SrAgSBr (#166) by r²SCAN+rVV10 → unit cell volume (hexagonal axes, 24 atoms) 646.8 Å³, volume per atom 26.95 Å³
BaAg₂SnSe₃Te (#1) by GGA-PBEsol → unit cell volume (8 atoms) 227.4 Å³
ScBiO3 (P-3m1) by GGA-PBEsol → unit cell volume (Z = 2) 130.6 Å³
Zr₂Co₂Ag (#127) by LDA → unit cell volume 153.5 Å³, number of atoms in the cell 10, volume per atom 15.35 Å³
epsilon-Ti2N (P42/mnm) by revPBE → unit cell volume (6 atoms) 75.88 Å³
Mg₂ZnO₃ (#71) by GGA-PBEsol → unit cell volume (12 atoms) 113.7 Å³
Cs₆AgAu₃I₂ (#5) by HSE06 → unit cell volume 1345 Å³, number of formula units Z 2
Rb2BrI (P4/mmm) by PET-MAD-S 1.6+D3(BJ) (machine-learned potential) → unit cell volume 152.5 Å³, number of formula units Z 1
BiNbO₄ (#9) by r²SCAN+D3 → unit cell volume 333.8 Å³, number of formula units Z 4
Ga₂PAs (#11) by HSE06 → unit cell volume 175.1 Å³, number of formula units Z 2
scheelite-type KRuO₄ by PET-OMat-S (machine-learned potential) → unit cell volume 433.4 Å³, number of atoms in the cell 24, volume per atom 18.06 Å³
CuSnBi (#186) by WC → unit cell volume (6 atoms) 143.8 Å³, volume per atom 23.96 Å³
Ca₂Pd₂Si (#71) by r²SCAN → unit cell volume 207.4 Å³, number of formula units Z 2, volume per atom 20.74 Å³
Hf₃TiB₈ (#191) by LDA → unit cell volume 111.0 Å³, number of formula units Z 1
Cd₃ZnSe₄ (#115) by BLYP → unit cell volume 241.7 Å³, number of formula units Z 1
3R-GaSe by rev-vdW-DF2 → unit cell volume (hexagonal axes, Z = 6) 298.0 Å³
ZnAlON (#29) by r²SCAN → unit cell volume 176.2 Å³, number of formula units Z 4
MgPb3Sn2Se6 (P3m1) by HSE06 → unit cell volume 325.6 Å³, number of formula units Z 1
TiAlB₄ (#191) by r²SCAN → unit cell volume (Z = 2) 101.8 Å³
SrAlF5 (P212121) by r²SCAN → unit cell volume 342.4 Å³, number of atoms in the cell 28
La₂S₃ (#11) by r²SCAN+rVV10 → unit cell volume (20 atoms) 541.6 Å³
BaTiSn₂O₆ (#99) by MACE-MPA-0 (machine-learned potential) (remark: doubtful: it relaxed to a cell whose proportions differ from the given one's by over 8%) → unit cell volume (Z = 1) 144.5 Å³, volume per atom 14.45 Å³
CoAuSn₄ (#123) by rMS-RPBEl → unit cell volume (Z = 1) 132.5 Å³
PbCaZr₂O₆ (#123) by GGA-PBEsol → unit cell volume (Z = 1) 140.0 Å³
LiSrBO₃ (#14) by r²SCANh → unit cell volume 279.4 Å³, number of atoms in the cell 24
ordered Rb₀.₅K₀.₅CaAs (#99) by TPSSh → unit cell volume 208.9 Å³, number of atoms in the cell 6
InAlP2 (P-4m2) by SevenNet-l3i5 (machine-learned potential) → unit cell volume 94.34 Å³, number of formula units Z 1
Sr₃Zn₃BiAs₂H₃ (#146) by GGA-PBEsol → unit cell volume (hexagonal axes, Z = 3) 690.4 Å³
Si₃GeO₈ (#3) by r²SCAN → unit cell volume 96.29 Å³, number of formula units Z 1
Lu₂MoO₅ (#12) by r²SCAN → unit cell volume 812.2 Å³, number of formula units Z 8, volume per atom 12.69 Å³
Rb₂Ba₂O₃ (#166) by r²SCAN → unit cell volume (hexagonal axes, 21 atoms) 515.8 Å³
ordered Sc₀.₂₅Al₀.₇₅N (#215) by GGA-PBEsol → unit cell volume (8 atoms) 91.10 Å³